Computed values

compound  space group  system  method  result  expt.
NaCo2As2  I4/mmm  -  r2SCAN  volumetric mass density 5.68 g/cm³; atomization energy per atom 3.56 eV per atom; Fermi-level density of states 0.39 per eV per atom  -
Cu2 Ir1 Ru1 Zn4  P4/mmm  -  r2SCAN  volumetric mass density 10.91 g/cm³; energy above the convex hull of competing phases 50 meV/atom; atomization energy per atom 3.50 eV per atom; Fermi-level density of states 0.39 per eV per atom  -
Au2 Rb1 Se4 Ta1  Ama2  -  PBE  volumetric mass density 6.42 g/cm³; energy above the convex hull of competing phases 4 meV/atom; atomization energy per atom 3.83 eV per atom  -
thallium indium sulfide-III  -  -  r2SCAN  volumetric mass density 6.59 g/cm³; energy above the convex hull of competing phases -22 meV/atom; atomization energy per atom 3.29 eV per atom  -
caesium uranate (Cs2UO4)  I4/mmm  -  r2SCAN  volumetric mass density 6.50 g/cm³; energy above the convex hull of competing phases -111 meV/atom; atomization energy per atom 5.44 eV per atom  density = 6.57 g/cm³ (ceramic, 298 K, theoretical density from X-ray lattice parameters, hot-pressed sample, powder XRD)
YFeRuB2  Fdd2  -  r2SCAN  volumetric mass density 6.66 g/cm³; energy above the convex hull of competing phases 89 meV/atom; atomization energy per atom 5.92 eV per atom; Fermi-level density of states 0.28 per eV per atom  -
K1 Mn2 N2  I4/mmm  -  r2SCAN  volumetric mass density 3.88 g/cm³; energy above the convex hull of competing phases 32 meV/atom; atomization energy per atom 3.81 eV per atom; Fermi-level density of states 0.82 per eV per atom  -
Au2 Ca1 F8  I4/m  -  r2SCAN  volumetric mass density 5.72 g/cm³; energy above the convex hull of competing phases 67 meV/atom; atomization energy per atom 3.46 eV per atom  -
Cu1 P3 Si2  Imm2  -  r2SCAN  volumetric mass density 3.30 g/cm³; atomization energy per atom 4.17 eV per atom; Fermi-level density of states 0.048 per eV per atom  -
zirconium(III) chloride (ZrCl3)  Pmmn  -  r2SCAN+D4  volumetric mass density 3.21 g/cm³  ZrCl3 (phase not stated): density = 3 g/cm³ (291 K)
Na3Sc(BO3)2  P-3  -  r2SCAN  volumetric mass density 2.78 g/cm³; energy above the convex hull of competing phases 15 meV/atom; atomization energy per atom 5.72 eV per atom  -
Br2 Cd2 O1  P3m1  -  r2SCAN+rVV10  volumetric mass density 5.77 g/cm³; energy above the convex hull of competing phases 182 meV/atom; atomization energy per atom 2.67 eV per atom  -
Ta2ZrNbSi3Ge  Pm  1 + 1 superlattice  PBEsol  volumetric mass density 8.913 g/cm³; avg. NN distance rNN 2.598 Å; lattice parameter along the a axis 4.781 Å; lattice parameter b 3.535 Å; length of lattice vector c 7.750 Å; lattice parameter β (conventional cell) 91.07 degrees  -
Cs1 I4 Tl1  I4/mcm  -  r2SCAN+rVV10  volumetric mass density 4.70 g/cm³; atomization energy per atom 2.18 eV per atom  -
Li5Mn3F12  P-1  -  r2SCAN+U  volumetric mass density 3.42 g/cm³; energy above the convex hull of competing phases 28 meV/atom  -
Al1 Os5 Zr4  R-3m  -  PBE  volumetric mass density 13.15 g/cm³; energy above the convex hull of competing phases 19 meV/atom; atomization energy per atom 7.53 eV per atom; Fermi-level density of states 0.29 per eV per atom  -
Al1 Ru3 Tm2  P6_3/mmc  -  r2SCAN  volumetric mass density 10.57 g/cm³; energy above the convex hull of competing phases 2 meV/atom; Fermi-level density of states 0.62 per eV per atom  -
Ca1 H4 Lu2 O2  Imm2  -  r2SCAN  volumetric mass density 6.65 g/cm³; atomization energy per atom 4.71 eV per atom  -
V2OBr2  P-3m1  -  r2SCAN+rVV10  volumetric mass density 5.26 g/cm³; atomization energy per atom 4.65 eV per atom  -
Ge1 Li1 Mn2  P4/nmm  -  r2SCAN  volumetric mass density 5.43 g/cm³; atomization energy per atom 3.14 eV per atom; Fermi-level density of states 0.37 per eV per atom  -
As1 Au1 Ba1 Bi1 Li1  P4/nmm  -  r2SCAN  volumetric mass density 8.09 g/cm³; energy above the convex hull of competing phases 22 meV/atom; atomization energy per atom 3.26 eV per atom; Fermi-level density of states 0.19 per eV per atom  -
MgMoPt  F-43m  -  PBE  volumetric mass density 9.33 g/cm³; energy above the convex hull of competing phases 580 meV/atom; atomization energy per atom 4.44 eV per atom; Fermi-level density of states 0.41 per eV per atom  -
F5 Li5 O1 V1  C2/m  -  r2SCAN+U  volumetric mass density 3.13 g/cm³; energy above the convex hull of competing phases 106 meV/atom  -
Y3Re  Pnma  -  r2SCAN  volumetric mass density 6.93 g/cm³; energy above the convex hull of competing phases 148 meV/atom; atomization energy per atom 4.91 eV per atom; Fermi-level density of states 0.82 per eV per atom  -
Cr1 Ni1 P1  Pnma  -  r2SCAN  volumetric mass density 6.62 g/cm³; energy above the convex hull of competing phases -121 meV/atom; atomization energy per atom 4.45 eV per atom; Fermi-level density of states 0.15 per eV per atom  -
K1 Li1 Pt1 S3  Cmcm  -  r2SCAN  volumetric mass density 4.70 g/cm³; atomization energy per atom 3.70 eV per atom  -
Br2 I4 Pd1 Tl2  Pc  -  r2SCAN+rVV10  volumetric mass density 6.50 g/cm³; energy above the convex hull of competing phases 16 meV/atom; atomization energy per atom 2.49 eV per atom  -
Mn1 Ni1 O6 Pb2  R3  -  r2SCAN+U  volumetric mass density 8.72 g/cm³; energy above the convex hull of competing phases 91 meV/atom  -
Ca2ScCSb  P4/mmm  -  r2SCAN+rVV10  volumetric mass density 3.89 g/cm³; atomization energy per atom 4.54 eV per atom; Fermi-level density of states 0.10 per eV per atom  -
Ca5AuBi3  P63/mcm  -  r2SCAN  volumetric mass density 6.29 g/cm³; atomization energy per atom 3.34 eV per atom; Fermi-level density of states 0.06 per eV per atom  -
Cu2 Mn1 Zn1  Fm-3m  -  r2SCAN  volumetric mass density 8.05 g/cm³; atomization energy per atom 3.20 eV per atom; Fermi-level density of states 0.40 per eV per atom  -
Hg1 S2 Zr1  P6_3/mmc  nonmagnetic calculation  r2SCAN  volumetric mass density 5.69 g/cm³; atomization energy per atom 4.33 eV per atom  -